Simulation summary

Mg2MnPt9 (space group P4/mmm) by r2SCAN meta-GGA => energy above the convex hull 0.0 meV per atom, cohesive energy per atom 5.41 eV atom⁻¹, N(E<sub>F</sub>) 0.79 per eV per atom, γ<sub>band</sub> 22.4 mJ/(mol K²), calculated density 17.06 g/cc, formation energy E<sub>f</sub> calculated with spin–orbit coupling (SOC) -0.562 eV atom⁻¹
CoZn (space group P4/mmm, No. 123) by PBEsol+DMFT => Sommerfeld constant 19.842 mJ/(mol K²)
Ni<sub>3</sub>PtGa<sub>4</sub> (space group R3, No. 146) by r2SCAN meta-GGA => energy above the convex hull 16 meV per atom, cohesive energy per atom 4.34 eV atom⁻¹, N(E<sub>F</sub>) 0.29 per eV per atom, γ<sub>band</sub> 5.52 mJ/(mol K²), calculated density 10.38 g/cc, formation energy E<sub>f</sub> calculated with spin–orbit coupling (SOC) -0.456 eV atom⁻¹
Y<sub>2</sub>Cr<sub>2</sub>C<sub>3</sub> (010) surface (space group C2/m, No. 12), 5.0 Å film by PBEsol+DMFT => Sommerfeld constant 10.990 mJ/(mol K²)